MgLi2SiSe3S (No. 1) | N12 | conventional cell volume: 178.5 Å³ | number of formula units Z: 1
InBi4Te7 (No. 164) | r2SCAN+rVV10 | volume of the conventional unit cell (12 atoms): 409.9 Å³
VTaC2 (No. 194) | r²SCAN | cell volume (8 atoms): 80.40 Å³
2H-InCuO2 | WC | volume of the conventional unit cell (8 atoms): 111.2 Å³ | volume per atom: 13.89 Å³
In5RhHf (No. 123) | PBEsol | conventional cell volume: 147.9 Å³ | number of atoms in the cell: 7
RhThAsO (No. 129) | r²SCAN | volume of the conventional unit cell: 135.1 Å³ | number of formula units Z: 2
Lu4PuN5 (I4/mmm) | r²SCAN | unit cell volume: 273.8 Å³ | number of atoms in the cell: 20
ZrCu2TeSe2 (No. 12) | r²SCAN | unit cell volume (24 atoms): 534.0 Å³ | volume per atom: 22.25 Å³